Calculations on VCl2F2 in P2/c with r2SCAN+U+rVV10 yield an effective density of states in the valence band at 300 K of 1.9e+20 cm^-3, a spacing between the uppermost valence band and the next one of like spin of 0.00 eV and a magnitude of the VBM offset between spin channels of 1.08 eV.
Calculations on SrZrPd2 in P4/mmm with mBEEF yield a density of states within about 0.2 eV of the Fermi energy of 0.586 states/eV per atom and an average Fermi velocity of 4.370 10⁵ m/s.
Calculations on Zr5Ru3 in P4/mmm (uniaxial [110] strain of -2.25%) with HSE06 hybrid DFT yield a lowest zone-centre optic mode frequency (negative when imaginary) of 62.64 cm⁻¹.
Calculations on Ir3Ga in P4/mmm with SevenNet-l3i5 (machine-learned potential) yield a GH of 68.61 GPa, a Young's modulus (Voigt–Reuss–Hill average) of 189.8 GPa, a C11 of 415.5 GPa, a C12 of 157.1 GPa, a C13 of 237.9 GPa and a C33 of 334.6 GPa.
Calculations on GdMn2Ge2 in I4/mmm with r2SCAN meta-GGA yield a Vzz at the Gd nucleus of -2.45 ×10²¹ V/m², an asymmetry parameter of the electric field gradient at Gd of 0.88, a magnitude of the Gd quadrupole coupling constant of 75.2 MHz, a highest pure quadrupole resonance frequency of gadolinium of 42.1 MHz, a Vzz at the Mn nucleus of -0.41 ×10²¹ V/m² and an asymmetry parameter of the electric field gradient at Mn of 0.71.
Calculations on Fr2Pb2Ge2O7 in P-3m1 with r2SCAN shifted to the HSE06 gap yield a n(0) of 1.88, a high-frequency dielectric constant of 3.55, a real part of the complex refractive index at 589 nm of 1.93, a long-wavelength refractive-index anisotropy of 0.039, a birefringence Δn at 589 nm of 0.049 and an Abbe's number of 25.
With DFT (PBEsol), we obtain for calcium incorporated on the indium sublattice in rock-salt indium monotelluride (1 out of 16) a ΔE_sub of -2.21 eV.
Calculations on lead incorporated on the bismuth sublattice in Bi(BF4)3 in P63/m with r2SCAN with HSE06 band edges yield a FWHM at 300 K of the luminescence from electron capture by a centre of charge 0 of 0.88 eV.
Calculations on Ni2PdGa2 in P4/mbm with r2SCAN meta-GGA (remark: metallic, and in good metals electrons carry most of the heat) yield a K/μ of 3.17, a longitudinal sound velocity of 5.04 km s⁻¹, a shear wave velocity of 2.38 km s⁻¹, an average speed of sound of 2.67 km s⁻¹, a ΘD of 340 K and a κ_min of 0.99 W m-1 K-1.
With HSE06 + spin-orbit coupling, we obtain for electrons in Sr3GeN3 in R-3 a maximum PF/τ at 300 K of 4.1 ×10¹⁰ W/(m K² s), a maximum PF/τ at 600 K of 11 ×10¹⁰ W/(m K² s) and a maximum PF/τ at 900 K of 17 ×10¹⁰ W/(m K² s).
Calculations on AcRuIrSi2 in I-4m2 with r2SCAN meta-GGA yield a volume of 18.9 Å³/atom.
Calculations on Li2HfI6 in R-3 with vdW-DF yield a volume of 37.8 Å³/atom.
Calculations on AgSnAsSe3 in P21/m with r2SCAN+rVV10 yield a Vzz at the Ag nucleus of -4.77 ×10²¹ V/m², an asymmetry parameter of the electric field gradient at Ag of 0.37, a Vzz at the Sn nucleus of 9.86 ×10²¹ V/m², an asymmetry parameter of the electric field gradient at Sn of 0.21, a Vzz at the As nucleus of -7.36 ×10²¹ V/m² and an asymmetry parameter of the electric field gradient at As of 0.21.
With HSE06 hybrid DFT, we obtain for RuPtNi2 (100) in I-4m2 (3.6 Å slab) a theoretical energy band gap of 0.00 eV.
With r2SCAN meta-GGA, we obtain for ZrTi5Mn4 in P4/mmm an absorptive part ε2 of the interband dielectric function averaged from 800 to 2500 nm of 41.
With r2SCAN meta-GGA, we obtain for ScCuSb in R3m a ΔHf of -0.67 eV/atom.
Calculations on GdAcV2O8 in I-4m2 with r2SCAN meta-GGA yield a shortest V–O bond length of 1.71 angstrom, a shortest Gd–O bond length of 2.43 angstrom and a shortest Ac–O bond length of 2.49 angstrom.
Calculations on LiGdPo2 in R-3m with r2SCAN+rVV10 yield a volume of 31.0 Å³/atom.
Calculations on Pb3Ti2O7 in I4/mmm with r2SCAN meta-GGA yield a shortest Ti–O bond length of 1.94 angstrom and a shortest Pb–O bond length of 2.57 angstrom.
Calculations on BaTm2O4 in Pnma with r2SCAN meta-GGA yield a volume of 14.9 Å³/atom.
With r2SCAN meta-GGA, we obtain for Zr4ZnAl in I422 a mean net atomic charge of Zr from Bader analysis of 0.66 e, a mean net atomic charge of Zn from Bader analysis of -1.71 e and a mean net atomic charge of Al from Bader analysis of -0.75 e.
With r2SCAN meta-GGA, we obtain for CuSeS in Pmn21 a CIE L* of 53, an a* coordinate in CIELAB color space of 3, a b* value of -15 and a CIELAB chroma C* of 15.
Calculations on Cd2SnSiAsSb3 in P1 with r2SCAN meta-GGA yield a ΔHf of -0.07 eV/atom.
With r2SCAN meta-GGA, we obtain for MgZn3S4 in P-43m an E_hull of 19 meV per atom, an atomisation energy per atom of 3.38 eV/atom and a volumetric mass density of 3.56 g/cm³.